[r2SCAN] Rh3Cu in I4/mmm: unit cell volume (Z = 2) = 105.9 Å³
[r2SCAN] monoclinic HfO2 in P21/c: unit cell volume (12 atoms) = 136.6 Å³, volume per atom = 11.38 Å³
[r2SCAN] Sr2W2N5 in C2/m: unit cell volume (Z = 2) = 280.1 Å³, volume per atom = 15.56 Å³
[PET-OMat-S (machine-learned potential)] Ti2CN in P3m1: unit cell volume (12 atoms) = 119.3 Å³, volume per atom = 9.939 Å³
[B3LYP] hexagonal VSi2: unit cell volume = 115.6 Å³, number of atoms in the cell = 9
[r2SCANh] Lu4Ta12O35S in P1: unit cell volume (52 atoms) = 637.5 Å³
[LDA] TiNbSiC in P63mc: unit cell volume (Z = 2) = 103.5 Å³, volume per atom = 12.94 Å³
[LDA] Ru: unit cell volume (2 atoms) = 26.16 Å³
[r2SCAN+rVV10] Tl3Bi2UTe6 in C2/m: unit cell volume = 847.7 Å³, number of formula units Z = 2
[MACE-MPA-0 (machine-learned potential)] Ru2ZnO6 in P42/mnm: unit cell volume = 199.1 Å³, number of formula units Z = 2
[r2SCAN+rVV10] UAsTe in P4/nmm: unit cell volume = 154.7 Å³, number of formula units Z = 2
[r2SCAN+D3(BJ)] W2ZrS5Te in P3m1: unit cell volume (9 atoms) = 183.7 Å³, volume per atom = 20.42 Å³
[PET-MAD-S 1.6 (machine-learned potential)] Pb6S5Se in P-6m2: unit cell volume = 396.6 Å³, number of atoms in the cell = 12
[r2SCAN] Cs2Ag2ZnBi2 in C2/m: unit cell volume (14 atoms) = 574.3 Å³
[MACE-MPA-0 (machine-learned potential)] Pd2Cu in I4/mmm: unit cell volume = 86.33 Å³, number of atoms in the cell = 6
[r2SCAN] LaRu5As3 in Cmcm: unit cell volume (Z = 4) = 615.6 Å³